When Nb₄N₅ in I4/m is calculated with PET-OMAD-S (machine-learned potential), the volume of the unit cell (Z = 2) is 198.9 Å³.

When tantalum monoarsenide in I4₁md is calculated with DFT-r2SCAN, the volume of the unit cell is 138.7 Å³ and the number of formula units Z is 4.

When aluminium in Im3̄m is calculated with EAM (force field), the unit cell volume is 31.18 Å³ and the number of atoms in the cell is 2.

When CrTe7O16 in P1 is calculated with DFT-r2SCAN, the unit cell volume is 693.6 Å³, the number of formula units Z is 2 and the volume per atom is 14.45 Å³.

We ran DFT-PBEsol on RbLaSe₂ in R3̄m and found that its volume of the conventional unit cell (hexagonal axes) is 396.0 Å³ and its number of formula units Z is 3.

We ran MACE-MPA-0 (machine-learned potential) on BaAlP₂O₈ in P3̄m1 and found that its conventional cell volume is 170.7 Å³, its number of atoms in the cell is 12 and its volume per atom is 14.22 Å³.

We ran mBEEF on In₂Pd₆B in Fm3̄m and found that its unit cell volume is 538.1 Å³ and its number of formula units Z is 4.

When face-centered cubic elemental tantalum is calculated with DFT-r2SCAN, the unit cell volume (4 atoms) is 74.72 Å³ and the volume per atom is 18.68 Å³.